Computed values

Ti2Pt2GaSb (I-42d), (112) surface, terminated by Ti over Ti and 2 Pt, from the bulk band edges | r2SCAN | CBM depth below vacuum 2.94 eV
MgTi2(PO4)3 (R-3c), (11-26) surface, terminated by O over O and 4 O, from the bulk band edges | r2SCAN | CBM depth below vacuum 4.45 eV
K6HgSe4 (P63mc), (11-20) surface, ending in K over KSe, from the bulk band edges | HSE06 | CBM depth below vacuum 1.14 eV
InGa4P5 (R3m), (11-20) surface, slab thickness = 7.8 Å | HISS | CBM depth below vacuum 3.86 eV